- Au5In2Al (Cm): r2SCAN meta-GGA Drude plasma frequency 5.53 eV, root mean square (RMS) electron velocity on the Fermi surface 8.66 ×10⁵ m/s, ρ0λ product 14.8 ×10⁻¹⁶ Ω m², lowest free-carrier plasma energy 5.26 eV, largest principal plasma frequency 5.78 eV, ρ0λ along the best axis 13.7 ×10⁻¹⁶ Ω m²